Calculated properties

formula & space group & case & theory & result \\
\hline
C$_{12}$H$_{12}$Br$_2$MnN$_4$O$_2$ & No. 15 & - & r2SCAN+rVV10 shifted to the HSE06 gap & calculated E$_{onset}$ − E$_g$ 0.04 eV; direct absorption edge (α = 10 μm⁻¹) 4.19 eV; direct optical absorption coefficient α at λ = 589 nm 0.00 per μm; maximum theoretical PV efficiency for a 0.5-micrometer-thick absorber (direct absorption only) 5.9 % \\
Ba6S5F & C2/m & - & r2SCAN+rVV10 & volume-normalised absorption cross-section of a small spherical particle in water over 400–700 nm 0.63 μm²/μm³; volume-normalised absorption cross-section of a small spherical particle in water over 700–1350 nm 13 μm²/μm³ \\
Ni$_5$Cu & No. 38 & - & r2SCAN & net magnetic moment μ 0.6 μB/atom \\
CuAgGa4 & P4/mmm & (100) surface, ending in half a plane of AgGa2 over CuGa2 & r2SCAN & directionally averaged tensile surface stress 0.1 N/m \\
Ca4OS3 & Pmn21 & +1.2% shear strain between [100] and [010] & r2SCAN & strain energy per atom 0.027 meV/atom; shear component of the stress tensor 0.030 GPa \\
TiCrAs & P-62m & - & PBEsol & E$_{form}$ -0.7 eV per atom \\
SrGa$_2$Se$_2$S$_2$ & No. 66 & hole-type charge carriers & HSE06 + SOC & Seebeck coefficient at 900 K and a carrier concentration of 1e+18 cm⁻³ 696 μV/K; Seebeck coefficient at 900 K and a carrier concentration of 1e+19 cm⁻³ 498 μV/K; Seebeck coefficient at 900 K and a carrier concentration of 1e+20 cm⁻³ 301 μV/K; Seebeck coefficient at 900 K and a carrier concentration of 1e+21 cm⁻³ 125 μV/K \\
film of P4$_2$/mmc PtS(110) on P$\bar{4}$m2 CdZnTe$_2$(001) [zincblende (100)] & - & - & r2SCAN+rVV10 with HSE06 band edges & VBO (film relative to the substrate) -0.09 eV; CBO (film relative to the substrate) -0.06 eV \\
olivine-type Cd$_2$GeO$_4$ (121) & - & - & r2SCAN & surface energy 1.0 J m-2 \\
Sb$_4$Te$_3$ & No. 166 & - & r2SCAN+rVV10 & Sb-projected ⟨ω$_{ph}$⟩ 94 cm-1; Te-projected ⟨ω$_{ph}$⟩ 88 cm-1 \\
Sr$_2$FeH$_6$ & No. 225 & - & r2SCAN & Bader partial charge averaged over Sr sites 1.49 e; Bader partial charge averaged over Fe sites 0.40 e; Bader partial charge averaged over H sites -0.56 e \\
Co$_2$PdPtGe$_2$ & No. 99 & - & r2SCAN & largest on-site spin moment (sphere-integrated) 1.20 μB \\